r2SCAN run on Rb3Sr2PtO6 [C2/m] finished: nearest neighbours (Pt–O) = 2.03 Å, nearest neighbours (Sr–O) = 2.49 Å, nearest neighbours (Rb–O) = 2.76 Å
r2SCAN run on BaZrIr [P4/nmm], 193Ir Mössbauer spectrum finished: isomer shift against Ir metal (Ir) = 2.58 mm/s
r2SCAN+D3(BJ) run on strontium orthostannate [#64], at 5 GPa finished: volume = 14 Å³ per atom
r2SCAN+U+rVV10 run on Cs3NiBr5 [#12] finished: volume = 38 Å³ per atom
r2SCAN run on Ag6Al [C2/m] finished: states at the Fermi level = 0.26 per eV per atom
HSE06 run on GaAl4BAs6 [#8] finished: calculated band gap = 1.4 eV
r2SCAN run on AgZnTe2 [I-42d], +1.5% uniaxial strain along [110] finished: volume = 30 Å³ per atom
HSE06 run on Tl4AgZn3F12 [Im-3m] finished: calculated band gap with spin-orbit coupling = 1.44 eV